First-principles data

| Compound | Space group | Theory | Remark | Net magnetic moment [μB/formula unit] |
|---|---|---|---|---|
| Sr2MnSeO6 | I4/m, #87 | vdW-DF2 | not the ground state | 3.0 |
| MgGaAlSi10O24 | P1 | GGA-PBEsol | - | 0.00 |
| Ti4GaSn | P-6m2, #187 | r2SCAN+rVV10 | the magnetic order is undecided | 0.84 |
| Cu2CdGeO4 | I-42m, #121 | r2SCAN+rVV10 | - | 0.00 |
| cuprite Cu2O | - | r2SCAN+U+rVV10 | - | 0.00 |
| Tl2AuSbSe3 | P213 | r2SCAN+rVV10 | - | 0.00 |
| La2NiO4 | Cmce, #64 | r2SCAN+U | - | 0.00 |
| LiPbLuO4 | Imma, #74 | r2SCAN meta-GGA | - | 0.00 |
| Sr2C12HF | P-6m2, #187 | r2SCAN meta-GGA | - | 0.00 |
| Mn2FeAl | P4/mmm, #123 | AM05 | another spin order may be lower | 5.43 |
| ZnMn(CO3)2 | R-3, #148 | r2SCAN+U | - | 0.00 |
| Al4GeP3 | P-43m, #215 | r2SCAN meta-GGA | - | 0.00 |
| Nb3NiSi2 | I4/mmm | r2SCAN meta-GGA | the magnetic order is undecided | 0.55 |
| Rb3K3Se4Cl2 | P-62m | HSEsol | - | 0.00 |
| Mn2P | P4/nmm, #129 | optB88-vdW+SOC | not the ground state | 4.57 |
| CsCo3O6 | P-31m, #162 | r2SCAN+U | - | 0.00 |
| H4NiO2BrCl | Cm, #8 | PBE+U | another spin order may be lower | 2.00 |
| Mg2Mn3O8 | P63mc, #186 | HISS | - | 9.00 |
| CaCr4Au | P21/m | GGA-PBE | - | 0.00 |
| LiB3N3I | P3, #143 | rev-vdW-DF2 | - | 0.00 |
| SiF4 | I4/mmm, #139 | optB86b-vdW | - | 0.00 |
| Hf3Zr3N | R3, #146 | GGA-PBEsol | - | 0.00 |
| CeCoSi3 | I4mm | r2SCAN meta-GGA | - | 0.00 |
| Sr2ZnN2 | I4/mmm, #139 | r2SCAN meta-GGA | - | 0.00 |
| LaY2AlO6 | Cmc21, #36 | r2SCAN meta-GGA | - | 0.00 |
| 3R-ZrCl2 | R3m | r2SCAN+D4 | - | 0.00 |
| GdCd4O(BO3)3 | Cm, #8 | GGA-PBE | - | 7.00 |
| half-Heusler MnNiAs | - | r2SCAN meta-GGA | - | 4.01 |
| K2BiRuO6 | Fm-3m, #225 | BLYP | another spin order may be lower | 0.87 |
| MnGeBO5 | Cmme | r2SCAN+U | - | 0.00 |
| Sc2HfO5 | Cmcm, #63 | r2SCAN meta-GGA | - | 0.00 |
| CaMg3Zn12Se16 | I-4m2, #119 | r2SCANh | - | 0.00 |